| Formula | Symmetry | Functional | Remark | Result |
|---|---|---|---|---|
| cubic ReFeCoGe | F-43m | DFT (LDA) | - | conventional cell volume 190.4 Å³; number of formula units Z 4 |
| cubic Na3Hg | Fm-3m | DFT (PBEsol) | - | cell volume V (Z = 4) 436.6 Å³; volume per atom 27.29 Å³ |
| tetragonal KCuZnTe2 | I-4m2 | DFT (PBE) | - | conventional cell volume 280.4 Å³; number of formula units Z 2; volume per atom 28.04 Å³ |
| rhombohedral Tl4PbO3 | R3m | DFT (r2SCAN) | - | volume of the unit cell (hexagonal axes) 552.2 Å³; number of formula units Z 3; volume per atom 23.01 Å³ |
| orthorhombic Y3Cu4As4 | Immm | r²SCAN+rVV10 | - | cell volume V 398.9 Å³; number of formula units Z 2; volume per atom 18.13 Å³ |
| cubic Ca2ZnPb | Fm-3m | DFT (r2SCAN) | - | cell volume 435.4 Å³; number of atoms in the cell 16 |
| GeSn5N8 | R-3m | PET-MAD-S 1.6 (machine-learned potential) | - | cell volume V (hexagonal axes) 531.2 Å³; number of atoms in the cell 42 |
| tetragonal MgNiO2 | I41/amd | hybrid DFT (HSE06) | not the ground state | cell volume V (Z = 4) 147.2 Å³ |